Computed values

| crystal | symmetry | functional | remark | result |
|---|---|---|---|---|
| tetragonal BaPd2Al2 | P4/nmm | r²SCAN | - | volume of the unit cell (Z = 2) 215.5 Å³ |
| monoclinic Fe3NiP4 | Pm | SevenNet-l3i5 (machine-learned potential) | - | volume of the unit cell 91.64 Å³; number of atoms in the cell 8 |
| InGa2N3 | C222 | PBEsol | - | volume of the unit cell (24 atoms) 303.4 Å³; volume per atom 12.64 Å³ |
| trigonal GeSiC | P3m1 | PBEsol | - | volume of the unit cell (6 atoms) 82.67 Å³ |
| rhombohedral La2MgSiO6 | R-3 | r2SCAN+U | - | volume of the unit cell (hexagonal axes, 30 atoms) 331.8 Å³; volume per atom 11.06 Å³ |
| tetragonal Fe2LuSi2 | I4/mmm | LAK | - | volume of the unit cell (Z = 2) 144.9 Å³ |
| InSn3 | Fm-3m | PBE+D3 | doubtful: the k-mesh, or the interpolation on it, may be too coarse | volume of the unit cell (16 atoms) 446.1 Å³ |
| rhombohedral FeMnSSe | R3m | PBEsol | - | volume of the unit cell (hexagonal axes, 12 atoms) 172.5 Å³; volume per atom 14.37 Å³ |
| KBi2VO6 | Cc | r2SCAN+rVV10 | - | volume of the unit cell 653.6 Å³; number of atoms in the cell 40; volume per atom 16.34 Å³ |
| monazite-type lanthanum orthovanadate | - | PBE0 | - | volume of the unit cell (Z = 4) 333.6 Å³; volume per atom 13.90 Å³ |
| orthorhombic MgCd2Se3 | Imm2 | r²SCAN | - | volume of the unit cell (Z = 2) 335.3 Å³; volume per atom 27.94 Å³ |
| Sr2BiI | R-3m | HSE06 | - | volume of the unit cell (hexagonal axes) 498.0 Å³; number of atoms in the cell 12 |